Computed values

crystal & space group & system & theory & remark & result & measured \\
\hline
Rh(001) deposited on N-terminated ε-TaN-structured TaN(11$\bar{2}$1) & - & - & r²SCAN+rVV10 & this method failed its lab check & interfacial cleavage energy 3.96 J m⁻²; W$_{adh}$ (upper limit 2 × metal surface energy) 3.96 J m⁻²; equilibrium wetting angle θ$_{eq}$ 73 degrees & - \\
Gd(IO3)3 & P21/c & - & r²SCAN shifted to the HSE06 gap & - & photon energy hν at the 1 per micron onset of direct absorption 5.04 eV; calculated excess of the optical onset over the energy gap 0.13 eV; photon energy hν at the 10 per micron onset of direct absorption 5.26 eV; direct optical absorption coefficient α at λ = 589 nm 0.00 per μm; η$_{max}$ of an ideal 0.5 μm thick solar cell (direct transitions only) 0.0 % & - \\
Pd$_2$MnZn$_2$O$_8$ & C2/m & - & r²SCAN+U & - & largest site-resolved magnetic moment 2.66 μ_B; μ$_{0M}$ 0.00 T; energy change from FM to the most stable non-FM ordering -1 meV per magnetic atom & - \\
ScZn2In & Cmcm & - & r²SCAN & - & color coordinate L* 82; a* -3; b* coordinate in CIELAB colour space 5; CIELAB chroma 5 & - \\
calcite-type InBO$_3$ & R$\bar{3}$c & - & HSE & - & calculated smallest valence-to-conduction band separation at the same k-point 5.21 eV; calculated band gap including spin-orbit coupling 4.71 eV; ρ 5.50 g/cc; energy relative to the most stable decomposition products -81 meV per atom & band gap = 5.3 eV (calcite type, powder) \\
GaAg$_2$BO$_4$ & I$\bar{4}$ & p-type transport & HSE06 with spin–orbit coupling & - & thermoelectric power at room temperature and a carrier density of 1e+18 cm⁻³ 785 uV/K; thermoelectric power at room temperature and a carrier density of 1e+19 cm⁻³ 587 uV/K; thermoelectric power at room temperature and a carrier density of 1e+20 cm⁻³ 390 uV/K; thermoelectric power at room temperature and a carrier density of 1e+21 cm⁻³ 202 uV/K & - \\
(010) ScPdF$_6$ surface & P$\bar{1}$ & F-terminated, with 2 F beneath, from the bulk band edges & r²SCAN & - & E$_{vac}$ − E$_{VBM}$ 8.8 eV & - \\
Zr$_2$HfO$_3$ & P$\bar{6}$2m & temperature: 300 & Boltzmann equation in the hybrid HSE06 & - & HSE06 mean relative line width of the phonon modes at room temperature from the Peierls-Boltzmann equation 0.49 %; wave-like tunneling fraction of κ$_L$ at room temperature from the Boltzmann transport equation with HSE06 1.15 % & - \\
Zn$_2$MgS$_3$ & I$\bar{4}$m2 & - & GGA-PBEsol & - & a-axis lattice constant 3.848 angstrom; unit cell dimension c 16.44 angstrom; ρ 3.428 g/cc; mean nearest-neighbor separation 2.347 angstrom & - \\
MnMgY$_2$C & P4/mmm & - & r²SCAN & metallic, and in good metals electrons carry most of the heat & bulk/shear modulus ratio 1.31; P-wave velocity V$_P$ 5.90 km s⁻¹; shear wave velocity 3.63 km s⁻¹; mean acoustic wave velocity 4.00 km s⁻¹; θ$_{Debye}$ 437 K; κ$_{ph}$,min 0.98 W/m·K & - \\
double perovskite Sr2AlTaO6 & Fm-3m & - & r²SCAN & - & cell volume per atom 12 A^3/atom & - \\
B2 InTe & - & - & r²SCAN+rVV10 & - & optical dielectric constant (real part, 633 nm) -0.74; imaginary part of the dielectric constant at a wavelength of 633 nm 12 & - \\
Ba2PaWO6 & Fm-3m & - & r²SCAN+U & - & largest on-site spin moment (sphere-integrated) 1.40 μ_B & - \\
FeNa$_6$Br$_2$Cl$_6$ & Fm$\bar{3}$m & - & r²SCAN+U+rVV10 shifted to the HSE06 gap & - & photon energy hν at the 10 per micron onset of direct absorption 5.95 eV; direct optical absorption coefficient α at λ = 589 nm 0.00 per μm; η$_{max}$ of an ideal 0.5 μm thick solar cell (direct transitions only) 0.0 % & - \\
Ca3CuSn3 & C2/m & - & r²SCAN & - & distance between the nearest copper and tin atoms 2.66 angstrom; Sn–Sn nearest-neighbor distance 2.89 angstrom; distance between the nearest calcium and tin atoms 3.20 angstrom & - \\
Sr(OH)Br & C2/m & - & r²SCAN & without LO-TO splitting & top zone-centre optical mode 3790 1/cm & - \\
W contact to 6H-SiC(0001) & - & - & r²SCAN & - & interface energy per unit area 2.48 J m⁻² & - \\
BaCaVO$_9$P$_2$ & P2$_1$/c & - & r²SCAN+U & - & B$_0$ 86 GPa & - \\
Mo3Rh2Pt & P4/mmm & - & OFR2 & - & calculated band-gap energy 0.0 eV & - \\
PbFeO(BO3) & Pnma & - & revPBE+D3, Reuss's bound, as under hydrostatic pressure & D3 may have made this false & B$_0$ 59 GPa & - \\
V5S4 & I4/m & (100) surface, ending in S over V & r²SCAN & - & outward relaxation of surface S atoms relative to the slab center 0.10 angstrom & - \\
ScTlSe$_2$ & R$\bar{3}$m & - & r²SCAN+rVV10 & - & distance between the nearest scandium and selenium atoms 2.72 angstrom; distance between the nearest thallium and selenium atoms 3.25 angstrom & - \\
ZrC$_5$H$_5$Br$_3$ & P$\bar{1}$ & p-type transport & HSE06 with spin–orbit coupling & - & highest power factor normalised by the relaxation time at room temperature 5.0 ×10¹⁰ W/(m K² s); highest power factor normalised by the relaxation time at 600 K 7.2 ×10¹⁰ W/(m K² s); highest power factor normalised by the relaxation time at 900 K 7.2 ×10¹⁰ W/(m K² s) & - \\
Li7N2At & R3m & - & r²SCAN & - & hull distance 0.0 meV per atom; ρ 3.39 g/cc; formation enthalpy with spin-orbit coupling -0.590 eV atom⁻¹ & - \\